Calculated properties

Li3Nb4O12 in #1 by r2SCAN and HSE06 (remark: signs depend on the cell's orientation) => piezoelectric stress coefficient e31 -0.32 C m⁻², piezoelectric stress coefficient e32 -0.21 C m⁻², piezoelectric stress coefficient e33 -1.81 C m⁻², piezoelectric stress coefficient e34 0.05 C m⁻², piezoelectric stress coefficient e35 -0.42 C m⁻², piezoelectric stress coefficient e36 -0.35 C m⁻²
C12H18N2O2 in #14 by r2SCAN+rVV10 shifted to the HSE06 gap => long-wavelength limit of the optical refractive index n_∞ 1.68, optical dielectric constant 2.82, refractive index at a wavelength of 589 nm 1.70, birefringence in the long-wavelength limit 0.160, birefringence at a wavelength of 589 nm 0.174, ν_d 53
RuIrF6 in P312, 99Ru Mössbauer spectrum by DFT-r2SCAN => Ru isomer shift relative to Ru metal -0.83 mm/s, eQV_zz(Ru) 1.39 mm/s, principal EFG component V_zz at the Ru site 18.0 ×10²¹ V/m², Ru quadrupolar asymmetry parameter η_Q 0.00
NiCu2Al4 in Cmmm, on the lattice of IrCu2Al4 by BEEF-vdW => Debye temperature Θ_D from the average sound velocity 490.7 K
Lu2Si2O7 in C2/m, Cl on O's site, site 8j at 0.24 0.15 0.22 by r2SCAN with HSE06 band edges => ZPL for capture of a valence-band hole (initial charge state -1) 4.58 eV, lattice reorganization energy λ (h⁺ capture, initial q = -1) 1.36 eV, mean phonon energy ħω for hole capture at q = -1 70 meV, lower bound on the Huang–Rhys factor S for hole capture in charge state -1 19.5, emission maximum assuming radiative hole capture by a center of charge -1 3.22 eV
ZrTaMn4 in #160 by DFT-r2SCAN => Fermi-level DOS including spin-orbit effects 0.64 per eV per atom, atomization energy per atom with SOC 4.40 eV per atom
Ca2FeNi3As4 in #115 by DFT-r2SCAN => modulus of rigidity (G) 42.4 GPa, Young's modulus 112 GPa, Poisson ratio 0.32, crystal density 6.16 g cm⁻³, bulk modulus of elasticity 102 GPa, universal anisotropy factor A_U 0.15
PdPt3In in #62 by DFT-r2SCAN => volume-specific absorption cross-section σ_abs/V of a small sphere in H₂O (400–700 nm) 15 μm²/μm³, volume-specific absorption cross-section σ_abs/V of a small sphere in H₂O (700–1350 nm) 3.8 μm²/μm³
SrV2O6 in #162 by RPA@r2SCAN => E_f -2.58 eV per atom
In5AlAs6 in P-4m2 by DFT-PBEsol (remark: doubtful: two programs disagree under PBEsol) => lattice contribution to the c-axis thermal conductivity at 300 K 10.65 W/m·K
P4/mcc NbTe4(100) on P63mc CdSe(10-10) by r2SCAN+rVV10 with HSE06 band edges (remark: this method failed a lab check: a barrier's change between two metals on one substrate) => n-type Schottky barrier 0.39 eV, p-type Schottky barrier 1.07 eV
Ba2Ga2Sn3 in #12 by DFT-r2SCAN => interband imaginary permittivity ε″ at 0.5 eV 22, interband imaginary permittivity ε″ at 0.75 eV 24, interband imaginary permittivity ε″ at 1 eV 22, interband imaginary permittivity ε″ at 1.25 eV 25, interband imaginary permittivity ε″ at 1.5 eV 23, interband imaginary permittivity ε″ at 2 eV 25